Computed values

Compound & Symmetry & Case & Method & Remark & Result \\
\hline
MoFeCl$_6$ & P$\bar{3}$1c, #163 & - & r2SCAN+U+rVV10 shifted to the HSE06 gap & - & theoretical absorption onset relative to the band gap 0.05 eV; lowest photon energy with direct absorption coefficient α$_{dir}$ ≥ 10 μm⁻¹ 1.96 eV; direct absorption coefficient at 589 nm 12 per μm; ideal solar cell efficiency for a 0.5 μm thick absorber with direct absorption only 24.0 % \\
Ga$_6$Pu & P4/nbm, #125 & (100) slab, terminated by half a layer of PuGa$_2$ over 2 Ga & r2SCAN meta-GGA & - & work function Φ 3.98 eV \\
La2Rh4GaAl3 & P-4m2 & - & DFT (PBEsol) & - & bulk modulus B 123 GPa \\
ZrNiRhAu & Pmmm & - & r2SCAN meta-GGA & - & magnitude of e²qQ/h at the Ni site 10.8 MHz; highest Ni NQR frequency 5.67 MHz; V$_{zz}$ at the Rh nucleus -9.66 ×10²¹ V/m²; EFG asymmetry parameter η at the Rh site 0.34 \\
Ni(H$_2$PO$_2$)$_2$·6H$_2$O & C2/c, #15 & - & r2SCAN+rVV10 & - & spacing between the uppermost valence band and the next one of like spin 0.00 eV; energy distance to the opposite-spin VBM 0.28 eV \\
ZnSeF & C2, #5 & under biaxial strain of +1.6% in the (001) plane & DFT (PBEsol) & - & theoretical VBM–CBM gap 1.36 eV \\
NaRb$_3$Cs$_4$H$_8$ & R$\bar{3}$m, #166 & - & r2SCAN+rVV10 & - & ab-plane hole mass 0.89 m₀; m$_h$* (∥ c) 0.83 m₀ \\
CaCo2(P2O7)2 & P1 & - & r2SCAN+U & - & volume per atom 11.8 Å³/atom \\
Pnma YCuS2(100) on F-43m ZnTe(100) & - & - & r2SCAN+rVV10 & - & work of separation (WoS) 0.416 J m-2; d$_{min}$ (film–substrate) 2.34 Å; dipole potential step across the interface -0.252 eV \\
ordered ZnSe$_{0.5}$S$_{0.5}$ & P3m1, #156 & (11$\bar{2}$0) slab, terminated by Zn$_2$SeS over Zn$_2$SeS & r2SCAN meta-GGA & - & specific surface energy 0.40 J m-2 \\
amorphous Si83P17 oxide & - & - & r2SCAN+rVV10 & a learned potential made the glass & density 2.33 g/cm³ \\
AuSr$_2$Ba & Cmcm, #63 & - & r2SCAN+rVV10 & - & average Bader volume of Ba 42.6 Å³; average Bader volume of Sr 37.2 Å³; average Bader volume of Au 53.7 Å³ \\
barium hexathiodiphosphate(IV) (Ba$_2$P$_2$S$_6$) & P2$_1$/c, #14 & (011) slab, terminated by BaS over S & r2SCAN+rVV10 & - & specific surface energy 0.34 J m-2 \\
Bi$_5$SnCa$_2$ & Cmmm, #65 & - & r2SCAN+rVV10 & - & unscreened free-electron (Drude) plasma energy 6.35 eV; minimum unscreened plasma energy over polarizations 6.29 eV; first (lowest) plasmon energy 13.32 eV; localised surface plasmon Q factor (−ε$_1$/ε$_2$) for 633 nm light 1.5; solar absorptivity of the opaque material 21 %; luminous transmittance T$_{lum}$ for a 10 nm thin film 24 % \\
Co$_3$OF$_5$ & P$\bar{1}$, #2 & - & r2SCAN+U & - & V$_{zz}$ at the O nucleus -3.36 ×10²¹ V/m²; EFG asymmetry parameter η at the O site 0.51; magnitude of e²qQ/h at the O site 2.08 MHz; highest O NQR frequency 0.596 MHz \\
ordered CdS$_{0.25}$Se$_{0.75}$ & Amm2, #38 & neutral Se interstitial ($\mathrm{Se_{i}}$), cell size N$_{atoms}$ = 32 & HSE06 hybrid DFT & - & theoretical maximum bandgap in the neighbourhood of the Fermi energy 1.475 eV; theoretical E$_{LUMO}$ − E$_{HOMO}$ 1.475 eV \\
Sc$_2$CaTe$_4$ & I422, #97 & - & MS-B86bl & - & hole conductivity effective mass (directional harmonic mean) 0.687 m₀ \\
Sn$_2$CuSb & R3m, #160 & - & HSE06 hybrid DFT & - & theoretical VBM–CBM gap 0.00 eV \\
RuMn$_4$Nb$_5$ & P4/mmm, #123 & - & DFT-LDA & - & volume per atom 13.9 Å³/atom \\
Tm/AlP(001) & - & - & r2SCAN with HSE06 band edges & this method failed a lab check: a barrier's change between two contacts on one III–V crystal; this method failed a lab check: a barrier's change between two nitrides or other such compounds on Si or Ge; 4f levels left out & φ$_{Bn}$ 0.22 eV; φ$_{Bp}$ 2.04 eV \\
SnHgAg$_2$Te$_3$S & Cm, #8 & - & r2SCAN+rVV10 & - & volume per atom 30.6 Å³/atom \\
V3Mn5 & Cmmm & - & r2SCAN meta-GGA & - & plasma energy 3.34 eV; square root of the mean-square Fermi velocity 4.32 ×10⁵ m/s; ρ$_{0λ}$ product 20.4 ×10⁻¹⁶ Ω m²; minimum plasma energy ħω_p 3.26 eV; plasma frequency along the direction where it is highest 3.42 eV; ρλ along the most favorable axis 20.0 ×10⁻¹⁶ Ω m² \\
HfMg$_2$O$_4$ & C2/m, #12 & under biaxial strain of -2.25% in the (100) plane & DFT (PBEsol) & - & softest optical mode frequency at q = 0 (negative if unstable) 149.9 cm⁻¹; average electronic part of the relative permittivity 3.451; directionally averaged long-wavelength refractive index 1.858 \\
Cr$_4$GaN$_3$ & Cmcm, #63 & - & r2SCAN meta-GGA & - & total magnetic moment per atom 0.00 μB per atom \\